* Ta-Rh-Ir compound Ta₆RhIr in No. 200: PBEsol + spin-orbit coupling room-temperature resistivity 28.0 micro-ohm cm
* AgInW2O8 in P2/c, (110) surface, ending in O over O, WO, In and O, from the bulk band edges: DFT (r2SCAN) E_vac − E_CBM 4.77 eV
* C49 zirconium disilicide (010)/cubic strontium oxide (100) junction: r2SCAN+rVV10 minimum distance across the interface d_min 2.26 Å, interfacial dipole 2.72 eV
* MgVO₂ (magnesium vanadium oxide) in No. 166: r2SCAN+U C11 311 GPa, C12 87.5 GPa, C13 110 GPa, C33 344 GPa, C44 140 GPa, C14 16.7 GPa